Simulation summary

LiH2OCl (Cmcm, orthorhombic) by SevenNet-0 (machine-learned potential) → unit cell volume 459.7 Å³, number of formula units Z 8